DFT results

According to HSE06+D3, InAlS3 (Cc, No. 9) has a cell volume of 455.6 Å³ and a number of atoms in the cell of 20.

According to DFT (PBEsol), LuNi7O12 (Im-3, No. 204) (remark: doubtful) has a unit cell volume (40 atoms) of 354.9 Å³.

According to DFT (PBE), Bi3N5 (Imm2, No. 44) has a unit cell volume of 259.7 Å³, a number of formula units Z of 2 and a volume per atom of 16.23 Å³.

According to optPBE-vdW, Ba3Al2GeSi (C2/c) has a volume of the unit cell (28 atoms) of 895.2 Å³.

At the r2SCAN meta-GGA level, NiFe (Pm-3m, No. 221) shows a cell volume V of 22.93 Å³ and a number of atoms in the cell of 2.

According to DFT (PBEsol), Au5AgZn (P4/mmm, No. 123) has a unit cell volume of 121.1 Å³, a number of formula units Z of 1 and a volume per atom of 17.30 Å³.

According to DFT (PBE), Ge5SiN8 (R-3m, No. 166) has a unit-cell volume (hexagonal axes) of 419.0 Å³, a number of formula units Z of 3 and a volume per atom of 9.976 Å³.

At the r2SCAN+rVV10 level, Ba3AuI5 (P-6m2) shows a volume of the conventional unit cell of 1064 Å³, a number of atoms in the cell of 27 and a volume per atom of 39.40 Å³.

According to r2SCAN meta-GGA, Au2InTe (P4/mmm, No. 123) has a unit cell volume of 94.32 Å³ and a number of formula units Z of 1.

At the r2SCAN+D3(BJ) level, YZrCu (P4/nmm, No. 129) shows a cell volume V (Z = 2) of 133.0 Å³.

At the r2SCAN meta-GGA level, Sc2SiAs (Cmcm, No. 63) shows a conventional cell volume (Z = 4) of 311.0 Å³ and a volume per atom of 19.44 Å³.

According to MACE-MPA-0 (machine-learned potential), Rb2NaAs (Cmcm, No. 63) has a cell volume (16 atoms) of 596.6 Å³ and a volume per atom of 37.29 Å³.

At the DFT (PBE) level, ErMn3CoC (P6/mmm) shows a conventional cell volume (Z = 2) of 153.1 Å³.

According to r2SCAN meta-GGA, MgIrAs (Pnma, No. 62) has a conventional cell volume (12 atoms) of 196.8 Å³.

At the DFT (PBEsol) level, D022 TaPd3 (I4/mmm, No. 139) shows a volume of the unit cell of 119.4 Å³ and a number of formula units Z of 2.

At the DFT (PBEsol) level, In2GaP3 (Imm2, No. 44) shows a cell volume of 282.0 Å³ and a number of atoms in the cell of 12.